DFT results

AMSET without the carriers' screening of phonons (r2SCAN's bands fitted to HSE06's, with spin-orbit coupling) run on Cu2BeSnS4 (copper beryllium tin sulfide) (I-4, no. 82), temperature: 600, bands: hse06, carriers: holes, doping: 19 finished: S (AMSET, p = 10¹⁹ cm⁻³, T = 600 K) = 504 μV/K, p-type PF_max (AMSET, 600 K) = 27.7 μW/(cm K²), doping-optimised p-type AMSET power factor along the most favourable axis at 600 K = 30.4 μW/(cm K²), p-type power factor anisotropy at 600 K (AMSET, best-axis peak over worst-axis value at the same doping) = 1.2, p-type zT_max at 600 K for an assumed κ_lat = 0.99